DFT results

Crystal; Space group; Case; Method; Result
TaHfCrC3; Imm2; -; DFT-PBEsol; E_f -0.45 eV/atom
Cu2PbTeO6; P1; -; DFT (r2SCAN); absolute value of the spin moment μS at the Cu site (SOC included) 0.59 Bohr magnetons
In2Pd9Mg; P4/mmm; -; DFT (r2SCAN); V/N 15.7 Å^3/atom
Cs2LiVF6; C2/m; -; hybrid DFT (HSE06); maximum absolute local magnetic moment on V (atomic-sphere integration) 1.53 Bohr magnetons
Y6C2Te3S; C2/m; -; DFT (r2SCAN); "Y 4d electron count per atom (filled states) 2.0; C 2p electron count per atom (filled states) 3.4; occupied C 2p band center relative to the Fermi level -2.27 eV; Te 5s electron count per atom (filled states) 1.6; occupied Te 5s band center relative to the Fermi level -12.16 eV; Te 5p electron count per atom (filled states) 4.6"
C2/m AlNbO4(110) on F-43m LuNiSb(110); -; -; r2SCAN+rVV10 with HSE06 band edges; "valence band discontinuity ΔEv (positive if higher in AlNbO4) -4.30 eV; conduction band discontinuity ΔEc (positive if higher in AlNbO4) 0.47 eV"
orthorhombic LuLaO3(100) surface; -; 2 O termination above LaO, from the bulk band edges; hybrid DFT (HSE06); surface ionization potential (IP) 6.44 eV
HfMgSc; P4/nmm; -; DFT (r2SCAN); "mean net atomic charge of Sc from Bader analysis 1.04 e; mean net atomic charge of Mg from Bader analysis -0.32 e; mean net atomic charge of Hf from Bader analysis -0.71 e"
YMnSi; P4/nmm; -; DFT (r2SCAN); "ρ_calc 4.92 g/cm^3; E_compound − E_competing phases -16 meV per atom; E_coh per atom 4.68 eV/atom; DOS at EF 0.37 per eV per atom"
Co2NiCu; P4mm; -; DFT-PBEsol; bulk modulus K 216 GPa
LaPtSi2; Cmcm; -; DFT (r2SCAN); "vF,rms 0.71 ×10⁶ m/s; ω_log 19 meV; Allen–Dynes root-mean-square phonon frequency ω2 25 meV; EPC constant λ × second moment of the phonon energy ⟨ω²⟩ 220 meV²; median phonon energy weighted by α²F(ω)/ω 21 meV; high-energy cut-off of the phonon spectrum 45 meV"
CmHAt2; P63/mmc; -; r2SCAN+rVV10; "electron effective mass in the ab plane 42 m0; conduction-band effective mass along c 46 m0"
CsAsIF3; C2/m; -; DFT (r2SCAN); "effective mass of holes at 20° to the ab-plane normal 0.91 m0; hole eff. mass (b direction) 4.6 m0; mh at 20° to [100] 24 m0"
Ca2PdAu; Fm-3m; +1% biaxial strain in the (110) plane, other dimensions held; SOGGA; wavenumber of the lowest-lying optical phonon at the Brillouin zone centre (negative if imaginary) 51.22 1/cm
Co9Zr2Y; R3m; V_Zr^× defect (16-fold site), cell size N_atoms = 36; DFT (r2SCAN); "density of electronic states g(E) within roughly 0.4 eV on either side of the Fermi level 0.924 states/eV per atom; DOS spin polarization near EF -48.69 %; net spin magnetisation per cell 36.56 Bohr magnetons; largest atomic spin magnetic moment 1.799 Bohr magnetons"
C22H20Ag2F6N4O6S2; P-1; -; r2SCAN+rVV10; "C–H nearest-neighbor distance 1.08 Å; C–N nearest-neighbor distance 1.16 Å; C–F nearest-neighbor distance 1.33 Å; distance between nearest carbon atoms 1.38 Å; O–S nearest-neighbor distance 1.44 Å; Ag–N nearest-neighbor distance 2.19 Å"